Calculated properties

Compound, Space group, Theory, Mean Bader basin volume (Ca) [Å³], Mean Bader basin volume (Ni) [Å³], Mean Bader basin volume (Cu) [Å³]
Ca2NiCu3, "P63/mmc, hexagonal", r²SCAN, 13.4, 18.4, 18.0